First-principles data

compound & space group & theory & unit cell volume [Å³] & number of formula units Z \\
\hline
Pb$_4$Hg$_2$SeTe$_5$ & Cm & r2SCAN meta-GGA & 915.1 & 2 \\